Simulation summary

Au2Pd2Ti (space group P2_1/m, monoclinic) by DFT-r2SCAN → states at the Fermi level per eV per atom of its element (Ti 3d) 1.38, states at the Fermi level per eV per atom of its element (Pd 4d) 0.26, states at the Fermi level per eV per atom of its element (Au 5d) 0.11
CdCr4CuSe8 (space group F-43m, cubic) by DFT-r2SCAN → states at the Fermi level per eV per atom of its element (Cu 3d) 0.57, states at the Fermi level per eV per atom of its element (Cd 4d) 0.019, states at the Fermi level per eV per atom of its element (Cr 3d) 0.20, states at the Fermi level per eV per atom of its element (Se 4p) 0.40
O8Pt4Rb (space group R-3m, rhombohedral) by DFT-r2SCAN → states at the Fermi level per eV per atom of its element (Pt 5d) 0.91, states at the Fermi level per eV per atom of its element (O 2p) 0.34
Nb2PtTa3 (space group P4/mmm, tetragonal) by DFT-r2SCAN → states at the Fermi level per eV per atom of its element (Ta 5d) 0.72, states at the Fermi level per eV per atom of its element (Nb 4d) 0.71, states at the Fermi level per eV per atom of its element (Pt 5d) 0.34
FeMnV2 (space group P4/mmm, tetragonal) by DFT-r2SCAN → states at the Fermi level per eV per atom of its element (V 3d) 0.38, states at the Fermi level per eV per atom of its element (Mn 3d) 0.22, states at the Fermi level per eV per atom of its element (Fe 3d) 0.24
Co5GaLa5 (space group Cmcm, orthorhombic) by DFT-r2SCAN → states at the Fermi level per eV per atom of its element (La 5d) 0.66, states at the Fermi level per eV per atom of its element (La 4f) 0.082, states at the Fermi level per eV per atom of its element (Co 3d) 0.53, states at the Fermi level per eV per atom of its element (Ga 4s) 0.034, states at the Fermi level per eV per atom of its element (Ga 4p) 0.46
C3Ge3Sc2V4 (space group C2/c, monoclinic) by DFT-r2SCAN → states at the Fermi level per eV per atom of its element (Sc 3d) 0.43, states at the Fermi level per eV per atom of its element (V 3d) 1.25, states at the Fermi level per eV per atom of its element (Ge 4s) 0.028, states at the Fermi level per eV per atom of its element (Ge 4p) 0.19, states at the Fermi level per eV per atom of its element (C 2p) 0.067
YbPdSn2 (space group Cmcm) by DFT-r2SCAN → states at the Fermi level per eV per atom of its element (Yb 5d) 0.32, states at the Fermi level per eV per atom of its element (Yb 4f) 0.79, states at the Fermi level per eV per atom of its element (Pd 4d) 0.17, states at the Fermi level per eV per atom of its element (Sn 5s) 0.059, states at the Fermi level per eV per atom of its element (Sn 5p) 0.25
Ni5PdTe8 (space group F-43m, cubic) by DFT-r2SCAN → states at the Fermi level per eV per atom of its element (Ni 3d) 0.60, states at the Fermi level per eV per atom of its element (Pd 4d) 0.25, states at the Fermi level per eV per atom of its element (Te 5s) 0.041, states at the Fermi level per eV per atom of its element (Te 5p) 0.43
MnIr3 (space group Pmmn) by DFT-r2SCAN → states at the Fermi level per eV per atom of its element (Mn 3d) 0.73, states at the Fermi level per eV per atom of its element (Ir 5d) 1.02
Cu5GePd6 (space group Immm, orthorhombic) by DFT-r2SCAN → states at the Fermi level per eV per atom of its element (Pd 4d) 0.16, states at the Fermi level per eV per atom of its element (Cu 3d) 0.12, states at the Fermi level per eV per atom of its element (Ge 4s) 0.048, states at the Fermi level per eV per atom of its element (Ge 4p) 0.39
Ba3Zn11 (space group Immm, orthorhombic) by DFT-r2SCAN → states at the Fermi level per eV per atom of its element (Ba 5d) 0.97, states at the Fermi level per eV per atom of its element (Zn 3d) 0.007